SrZr₂NbN₅ [P1̄]
functional: r2SCAN
unit cell volume: 477.4 Å³
number of atoms in the cell: 36